First-principles data

crystal; symmetry; functional; result
AsAu2Cs; Pnma, #62; r2SCAN; cell volume V (16 atoms) 594.9 Å³
NbPd2Si4Zr; Pm, #6; PET-OMAD-S (machine-learned potential); cell volume V (8 atoms) 122.8 Å³
BIn4Sb5; R3m, #160; SevenNet-0 (machine-learned potential); "cell volume V (hexagonal axes) 978.5 Å³; number of atoms in the cell 30"
N2SrTi; P4/nmm, #129; HSE06; cell volume V (Z = 2) 115.0 Å³
wurtzite beryllium selenide; -; MACE-MPA-0 (machine-learned potential); cell volume V (Z = 2) 71.62 Å³
Ba2Lu2O5; P4/mmm, #123; PBEsol; "cell volume V 151.3 Å³; number of atoms in the cell 9"
Mo6Ni7; R-3m; r2SCAN; cell volume V (hexagonal axes, Z = 3) 492.1 Å³
2H-LiNbS2; -; r2SCAN; "cell volume V 126.7 Å³; number of atoms in the cell 8"